Simulation summary

| formula | space group | method | remark | magnetic moment [μB/formula unit] |
|---|---|---|---|---|
| tetragonal LiBC$_{2}$O$_{6}$ | I$\bar{4}$2d | HSE06 hybrid DFT | - | 0.00 |
| trigonal Rb$_{3}$Zn$_{2}$MnF$_{9}$ | P$\bar{3}$m1 | r2SCAN+U | - | 0.00 |
| orthorhombic La$_{3}$B$_{2}$N$_{4}$ | Immm | r2SCANh | - | 0.00 |
| orthorhombic TlCr$_{2}$F$_{5}$ | Immm | r2SCAN+U | - | 0.00 |
| hexagonal HoCuPb | P6$_{3}$mc | HSE06 hybrid DFT | other calculations of this phase find no net moment | 3.58 |
| Sr5Zn3 | I4/mcm | r2SCAN meta-GGA | - | 0.33 |
| hexagonal MgGdAg | P$\bar{6}$2m | PBEsol+SOC | not the ground state | 7.31 |
| TaVOs | P3m1 | r2SCAN meta-GGA | - | 0.00 |